Q: What does r2SCAN meta-GGA give for Sr2NiRhO6 (P21/c)?
A: The largest atom-resolved magnetic moment is 1.60 μ_B, the J_s is 0.00 T and the min(E_non-FM) − E_FM is -12 meV per magnetic atom.

Q: What does r2SCAN meta-GGA give for CsCl-type iron rhodium?
A: The largest atom-resolved magnetic moment is 3.43 μ_B, the J_s is 1.92 T, the modulus of the electron spin polarization P(E_F) is 82 % and the min(E_non-FM) − E_FM is 56 meV per magnetic atom.
Measurements on FeRh (Pm-3m) find an ordered moment of 3.2 μB (CsCl type, for Fe, ferromagnetic phase, neutron diffraction) and a saturation moment per atom of 1.85 μB (CsCl-type, polycrystal, 52.0 at.% Rh; high-temperature ferromagnetic phase, extrapolated to 0 K, magnetization).